Simulation summary

With r2SCAN, we obtain for CsKBr2 in R-3m a conventional cell volume (hexagonal axes) of 505.2 Å³ and a number of formula units Z of 3.
Calculations on Ba₂Al₇Ge (barium aluminum germanide) in P4̄m2, tetragonal with HSE06 yield a conventional cell volume of 234.7 Å³ and a number of formula units Z of 1.
Calculations on TlAu₂SeBr in P2₁/m, monoclinic with r²SCAN+rVV10 yield a conventional cell volume of 277.7 Å³, a number of formula units Z of 2 and a volume per atom of 27.77 Å³.
With rSCAN, we obtain for B1 ZnSe a conventional cell volume (Z = 4) of 150.2 Å³.
With SOGGA, we obtain for intermetallic Mg₇Sn in Fm3̄m, cubic a conventional cell volume (32 atoms) of 716.7 Å³.
With optB86b-vdW, we obtain for B2 ScRh in Pm-3m a conventional cell volume (Z = 1) of 32.82 Å³.
Calculations on intermetallic W₂MnCr₃ in Amm2, orthorhombic with MS1 yield a conventional cell volume (12 atoms) of 152.6 Å³.
Calculations on Fe2OBr2 in Fddd with r²SCAN+U yield a conventional cell volume of 752.4 Å³ and a number of atoms in the cell of 40.
Calculations on rock-salt ScN with r²SCAN+SOC yield a conventional cell volume (Z = 4) of 91.00 Å³.
Calculations on BaY₂ZnO₅ (barium yttrium zinc oxide) in I4/mcm, tetragonal with r2SCAN yield a conventional cell volume of 488.9 Å³, a number of formula units Z of 4 and a volume per atom of 13.58 Å³.
With HISS, we obtain for MgZr₃N (magnesium zirconium nitride) in Pmmm, orthorhombic a conventional cell volume (5 atoms) of 94.92 Å³.
Calculations on intermetallic Ta₂Ni₂Ga in P4/mbm, tetragonal with r2SCAN yield a conventional cell volume (Z = 2) of 142.9 Å³.